First-principles data

- KHI2 (I4/mcm), +3% biaxial strain in the (001) plane, other dimensions held: DD-r²SCANH calculated electronic band gap 5.97 eV
- monoclinic Sn$_{2}$Ag$_{4}$Sr$_{3}$ (C2/m): r²SCAN interband ε$_{2}$ at 3 eV 5.6, interband ε$_{2}$ at 5 eV 4.5
- ZnIn2Ga3 (Cm): r²SCAN hyperbolic window width 0.00 eV, average interband contribution to Im(ε) in the 800–2500 nm range 85
- orthorhombic La$_{2}$Si$_{2}$I (Imma): r²SCAN+rVV10 density of electronic states at ε$_{F}$ 0.27 per eV per atom
- Ba2TiSe3S (Immm), electrons: r²SCAN+SOC (remark: The undoped crystal's own electrons and holes change the coefficient by 10 μV/K or more up to 10¹⁹ per cm³ at 300 K, up to 10²⁰ at 600 K and up to 10²⁰ at 900 K, and the second set's often at heavier doping and lower temperature too. Those values hang on the gap, and on giving electrons and holes the same relaxation time. r2SCAN usually makes a gap too narrow. HSE06 gives these bands a gap of 0.36 eV) absolute Seebeck coefficient S(T = 600 K) at doping level N = 1e+18 cm⁻³ -29 μV/K, absolute Seebeck coefficient S(T = 600 K) at doping level N = 1e+19 cm⁻³ -37 μV/K, absolute Seebeck coefficient S(T = 600 K) at doping level N = 1e+20 cm⁻³ -72 μV/K
- orthorhombic ZnTi (Pmma): r²SCAN max. atomic-sphere spin moment m$_{s}$ 0.92 Bohr magnetons
- rhombohedral BaSnB$_{2}$O$_{6}$ (R$\bar{3}$): r²SCAN B–O nearest-neighbor distance 1.38 angstrom, Sn–O nearest-neighbor distance 2.05 angstrom, Ba–O nearest-neighbor distance 2.72 angstrom
- Ga4P2AsSb (P3m1), +2% uniaxial strain along [1-100], other dimensions held: PBEsol softest optical mode frequency at q = 0 (negative if unstable) 40.69 1/cm
- Ba3Zn2Sn3 (Cmcm): r²SCAN average Ba Bader charge 1.18 e, average Zn Bader charge -0.23 e, average Sn Bader charge -1.03 e
- LaCoSi (P4/nmm), (001) surface, ending in La over Si: r²SCAN+rVV10 La surface-atom displacement along the outward normal, referenced to the slab center 0.01 angstrom
- Cs3Mg2PaS6 (C2/m): r²SCAN+rVV10 shifted to the HSE06 gap n(589 nm, E ⊥ ab) 2.23, refractive index at 589 nm for light polarized along a 2.29, n$_{b}$(589 nm) 2.29
- B2 iron monosilicide, under biaxial strain of -1% in the (110) plane: TPSS (remark: doubtful: the average over energy may be far from the value at the Fermi level itself, and can even change the other way) density of states within about 0.2 eV of the Fermi energy 0.297 states/eV per atom